When MgCrIr4Ga2 (P4/mmm) is calculated with r2SCAN, the formation energy relative to the convex hull is 0.0 meV per atom, the atomization energy per atom is 5.40 eV atom⁻¹, the electronic DOS g(E_F) is 0.21 per eV per atom, the bare electronic specific heat coefficient γ is 4.00 mJ/(mol K²), the calculated density is 14.74 g/cm³ and the spin-orbit-corrected formation energy per atom is -0.457 eV atom⁻¹. We ran r2SCAN on GaRhO3 (R-3) and found that its constant-volume heat capacity at 50 K is 8.0 J/(mol K), its constant-volume heat capacity at 100 K is 29.5 J/(mol K), its constant-volume heat capacity at 200 K is 68.5 J/(mol K), its constant-volume heat capacity at 298 K is 91.0 J/(mol K), its constant-volume heat capacity at 600 K is 114.5 J/(mol K) and its constant-volume heat capacity at 1000 K is 121.0 J/(mol K).